DFT results

When PtS2 on MoTeSe is calculated with r2SCAN+rVV10, the interface binding energy is 16.09 meV/Å^2, the interlayer spacing is 3.386 Å and the interface dipole Δ is 0.028 eV.

When a lanthanum oxyiodide/molybdenum disulfide heterobilayer is calculated with r2SCAN+rVV10, the interface binding energy is 13.0 meV/Å^2, the interlayer spacing is 3.61 Å and the interface dipole Δ is -0.0949 eV.

We ran r2SCAN+rVV10 on a Mo0.5W0.5S2/molybdenum diselenide heterobilayer and found that its interface binding energy is 17.54 meV/Å^2, its interlayer spacing is 3.499 Å and its interface dipole Δ is -0.018 eV.

We ran r2SCAN+rVV10 on a molybdenum diselenide/gallium(II) sulfide heterobilayer and found that its interface binding energy is 14.68 meV/Å^2, its interlayer spacing is 3.512 Å and its interface dipole Δ is 0.038 eV.

We ran r2SCAN+rVV10 on a MoSSe/hafnium diselenide heterobilayer and found that its interface binding energy is 15.7 meV/Å^2, its interlayer spacing is 3.51 Å and its interface dipole Δ is -0.0492 eV.

When Mo0.75W0.25Te2 on ZrSeS is calculated with r2SCAN+rVV10 (remark: unreliable, as it has next to no gap), the interface binding energy is 15.5 meV/Å^2, the interlayer spacing is 3.58 Å and the interface dipole Δ is -0.185 eV.

We ran r2SCAN+rVV10 on a zirconium nitride chloride/MoSi2N4 heterobilayer and found that its interface binding energy is 16.6 meV/Å^2, its interlayer spacing is 3.27 Å and its interface dipole Δ is 0.00852 eV.

When PtSSe on PdS2 is calculated with r2SCAN+rVV10, the interface binding energy is 15.9 meV/Å^2, the interlayer spacing is 3.27 Å and the interface dipole Δ is 0.0535 eV.

We ran r2SCAN+rVV10 on a bismuth selenide/molybdenum diselenide heterobilayer and found that its interface binding energy is 15.19 meV/Å^2 and its interlayer spacing is 3.449 Å.

When a MoTeSe/tungsten disulfide heterobilayer is calculated with r2SCAN+rVV10, the interface binding energy is 17.62 meV/Å^2, the interlayer spacing is 3.46 Å and the interface dipole Δ is 0.015 eV.

When BN on SnSe is calculated with r2SCAN+rVV10, the interface binding energy is 16.3 meV/Å^2, the interlayer spacing is 3.50 Å and the interface dipole Δ is -0.249 eV.

We ran r2SCAN+rVV10 on a ZrSeS/Mo0.25W0.75S2 heterobilayer and found that its interface binding energy is 15.8 meV/Å^2, its interlayer spacing is 3.32 Å and its interface dipole Δ is 0.0599 eV.

When a lead iodide/PtTeS heterobilayer is calculated with r2SCAN+rVV10, the interface binding energy is 11.20 meV/Å^2, the interlayer spacing is 3.501 Å and the interface dipole Δ is -0.191 eV.

When a molybdenum ditelluride/BiBrTe heterobilayer is calculated with r2SCAN+rVV10, the interface binding energy is 14.03 meV/Å^2, the interlayer spacing is 3.796 Å and the interface dipole Δ is -0.033 eV.

When CaI2 on HfS2 is calculated with r2SCAN+rVV10, the interface binding energy is 10.0 meV/Å^2, the interlayer spacing is 3.61 Å and the interface dipole Δ is -0.0664 eV.

We ran r2SCAN+rVV10 on HfSe2 on PtSeTe (remark: unreliable, as it has next to no gap) and found that its interface binding energy is 14.3 meV/Å^2, its interlayer spacing is 3.63 Å and its interface dipole Δ is 0.147 eV.

We ran r2SCAN+rVV10 on GeH on antimonene and found that its interface binding energy is 7.67 meV/Å^2, its interlayer spacing is 2.878 Å and its interface dipole Δ is -0.024 eV.

We ran r2SCAN+rVV10 on a platinum disulfide/palladium diselenide heterobilayer and found that its interface binding energy is 15.2 meV/Å^2, its interlayer spacing is 3.20 Å and its interface dipole Δ is 0.123 eV.

We ran r2SCAN+rVV10 on In2Se3-tet on GaSe and found that its interface binding energy is 11.9 meV/Å^2, its interlayer spacing is 3.53 Å and its interface dipole Δ is 0.0256 eV.

When a platinum diselenide/bismuth telluride heterobilayer is calculated with r2SCAN+rVV10, the interface binding energy is 14.8 meV/Å^2, the interlayer spacing is 3.43 Å and the interface dipole Δ is 0.110 eV.

When a germanium monohydride/bismuth tellurobromide heterobilayer is calculated with r2SCAN+rVV10 (remark: unreliable, as it has next to no gap), the interface binding energy is 7.11 meV/Å^2, the interlayer spacing is 2.64 Å and the interface dipole Δ is 0.0160 eV.

We ran r2SCAN+rVV10 on a tin disulfide/phosphorene heterobilayer (remark: unreliable, as it has next to no gap) and found that its interface binding energy is 15.62 meV/Å^2, its interlayer spacing is 3.402 Å and its interface dipole Δ is 0.113 eV.

When HfSe2 on MoSTe is calculated with r2SCAN+rVV10 (remark: unreliable, as it has next to no gap), the interface binding energy is 16.0 meV/Å^2 and the interlayer spacing is 3.69 Å.